With HSEsol, we obtain for ordered Cd$_{0.25}$Zn$_{0.5}$Hg$_{0.25}$Te in I$\bar{4}$, tetragonal a unit-cell volume of 492.1 Å³, a number of atoms in the cell of 16 and a volume per atom of 30.76 Å³. With HSE06 hybrid DFT, we obtain for Cu$_2$AlBS$_4$ in I$\bar{4}$, tetragonal a unit-cell volume of 261.8 Å³ and a number of atoms in the cell of 16. With DFT (PBEsol), we obtain for Al$_2$InN$_3$ in P$\bar{3}$m1, trigonal a unit-cell volume (6 atoms) of 58.19 Å³. Calculations on LaMn$_2$SbAs in Cmcm, orthorhombic with HSE06 hybrid DFT (remark: doubtful) yield a unit-cell volume of 469.3 Å³ and a number of formula units Z of 4. With HISS, we obtain for TaWB in P4/mbm, tetragonal a unit-cell volume of 153.3 Å³ and a number of atoms in the cell of 12. Calculations on Ca$_3$PdIn$_3$Sn$_2$ in P$\bar{6}$2m, hexagonal with SevenNet-l3i5 (machine-learned potential) yield a unit-cell volume (Z = 1) of 234.1 Å³. Calculations on ordered Sc$_2$Te$_{2.5}$S$_{0.5}$ in P$\bar{1}$, triclinic with PET-OMAD-S (machine-learned potential) yield a unit-cell volume (10 atoms) of 267.4 Å³. Calculations on ordered ZnTe$_{0.5}$S$_{0.5}$ in P$\bar{4}$m2, tetragonal with Stillinger-Weber (force field) yield a unit-cell volume (4 atoms) of 96.92 Å³. With r2SCAN meta-GGA, we obtain for La3HgN in Pm-3m a unit-cell volume (Z = 1) of 132.9 Å³. With r2SCAN meta-GGA, we obtain for W$_2$VMo in Fm$\bar{3}$m, cubic a unit-cell volume of 241.8 Å³ and a number of formula units Z of 4. With r2SCAN meta-GGA, we obtain for Hf$_2$SnO$_5$ in Pmmn, orthorhombic a unit-cell volume of 208.8 Å³ and a number of formula units Z of 2. Calculations on FePdF$_6$ in R$\bar{3}$, rhombohedral with r2SCAN+U yield a unit-cell volume (hexagonal axes, 24 atoms) of 302.9 Å³.